Simulation summary

r²SCAN predicts that monoclinic Ir2 La2 Mg1 (C2/c, No. 15) has a lightness in the CIE L*a*b* color space of 75, an a* value of 4, a b* coordinate in CIELAB colour space of -2 and a colour coordinate C* (CIELAB) of 4.

r²SCAN predicts that cubic Au2 Ca1 La1 (Fm$\bar{3}$m, No. 225) has a lightness in the CIE L*a*b* color space of 82, an a* value of -6, a b* coordinate in CIELAB colour space of 41 and a colour coordinate C* (CIELAB) of 42.

r²SCAN predicts that cubic Cd1 Ni4 Zr1 (F$\bar{4}$3m, No. 216) has a lightness in the CIE L*a*b* color space of 78, an a* value of 8, a b* coordinate in CIELAB colour space of 2 and a colour coordinate C* (CIELAB) of 8.

r²SCAN predicts that orthorhombic Ni5 P2 (Ibam, No. 72) has a lightness in the CIE L*a*b* color space of 79, an a* value of -1, a b* coordinate in CIELAB colour space of 9 and a colour coordinate C* (CIELAB) of 9.